crystal  space group  method  result
FeNi3  P2/m  EAM (force field)  volume of the unit cell (8 atoms) 84.38 Å³; volume per atom 10.55 Å³
Pt2SnSb2Te6  R3m  rev-vdW-DF2  volume of the unit cell (hexagonal axes, Z = 3) 911.9 Å³